r²SCAN+U predicts that the (021) surface plane of orthorhombic magnesium manganese oxide (Mg$_{3}$MnO$_{4}$) (space group Cmmm, No. 65) (on: cation) has a H$_{2}$O adsorption energy at a metal or metalloid cation site of -0.66 eV, a NH$_{3}$ adsorption energy at a metal or metalloid cation site of -0.63 eV and a relative energy of adsorption ΔE$_{ad}$(H$_{2}$O) − ΔE$_{ad}$(NH$_{3}$) at a surface metal or metalloid ion of -0.03 eV.